Computed values

compound & space group & functional & unit cell volume (36 atoms) [Å³] \\
\hline
tetragonal RbMo2HgSb5 (rubidium molybdenum mercury antimonide) & No. 140 & r2SCAN meta-GGA & 1031 \\